Calculated properties

Crystal & Space group & Case & Method & Remark & Result & measured \\
\hline
monoclinic Sr2ZnRhO6 & P21/c & - & r²SCAN & - & elastic constant (C44) 61.5 GPa; elastic constant (C55) 69.9 GPa; elastic constant (C66) 34.1 GPa; elastic constant (C15) -4.4 GPa; elastic constant (C25) -0.4 GPa; elastic constant (C35) 2.3 GPa & - \\
monoclinic Ta5Al3 & C2/m & - & r²SCAN & - & formation energy -0.27 eV/atom & - \\
K3NaNi2Cl9 & P-3m1 & - & HSE & - & sizes of the largest moments within atomic spheres (Ni) 1.53 μB & - \\
ecandrewsite (zinc metatitanate) & - & - & HSE & - & electronic permittivity 4.76; refractive index 2.18; birefringence 0.197; reflectance below the gap 0.138; electronic polarisability 6.84 Å³ per formula unit & - \\
monoclinic Cs3Rb2(O2)4 & C2/m & - & r2SCAN+rVV10 & - & magnetisation 0.11 T; spin polarisation at Fermi level -100 % & - \\
Cu2MgSe2 & R-3m & holes & r2SCAN + SOC & The undoped crystal's own electrons and holes change the coefficient by 10 μV/K or more up to 10¹⁸ per cm³ at 600 K and up to 10¹⁹ at 900 K, and the second set's often at heavier doping and lower temperature too. Those values, of which some even have their sign reversed, hang on the gap, and on giving electrons and holes the same relaxation time. r2SCAN usually makes a gap too narrow. HSE06 gives these bands a gap of 1.27 eV & Seebeck coefficient at 600 K (doping 1e+18 per cm³) 718 μV/K; Seebeck coefficient at 600 K (doping 1e+19 per cm³) 534 μV/K; Seebeck coefficient at 600 K (doping 1e+20 per cm³) 343 μV/K; Seebeck coefficient at 600 K (doping 1e+21 per cm³) 170 μV/K & - \\
orthorhombic praseodymium orthoborate & Pnma & self-trapped electron & r²SCAN & - & trapping energy 0.69 eV; level below conduction band 3.31 eV; distortion energy 2.62 eV; hopping barrier 0.69 eV & - \\
monoclinic MoW3O12 & Pm & biaxially strained by +1.6% in the (001) plane, cell otherwise fixed & GGA-PBEsol & - & energy relative to the unstrained cell 8.394 meV/atom; mean in-plane stress, positive in tension 5.759 GPa & - \\
Ca2ZnPN & P21/m & at 300 K & r²SCAN & - & median free path (heat carriers) 32 nm; median speed (heat carriers) 3.2 km/s; median lifetime (heat carriers) 9.6 ps & - \\
RbCaF3 & Pm-3m & - & optB88-vdW & - & bulk modulus 54 GPa & bulk modulus = 50.33 GPa (perovskite, 298 K, adiabatic, ultrasonic pulse) \\
Hf2ZrAu4Sn4 & I-42m & - & r²SCAN & - & bulk over shear modulus 2.45; longitudinal sound speed 3.90 km/s; transverse sound speed 2.00 km/s; mean sound speed 2.25 km/s; Debye temperature 231 K; minimum lattice thermal conductivity 0.53 W/(m K) & - \\
rhombohedral InAlSb2 & R3m & - & r2SCAN+rVV10 & - & energy above hull 15 meV/atom; cohesive energy 3.20 eV/atom; density 5.03 g/cm³; formation energy with spin-orbit coupling -0.206 eV/atom & - \\
tetragonal AgCu4Al2 & I4/mmm & (100) surface plane, t_film = 6.0 Å & HISS & doubtful: it includes the strain energy of another functional's geometry & surface energy 1.50 J/m2 & - \\
P4/mmm Sr2Nb5O9(001) on P42/mnm TaO2(110), fit 3 & - & - & r2SCAN+rVV10 & - & work of separation 1.28 J/m²; shortest distance across 2.47 Å; contact potential -1.51 eV & - \\
Ti2TaRe5N12 & Amm2 & - & r²SCAN & - & formation energy -0.65 eV/atom & - \\
Li3V2(HPO4)2(PO4)2 & P1 & - & r2SCAN+U & - & energy above hull 21 meV/atom; density 3.04 g/cm³ & - \\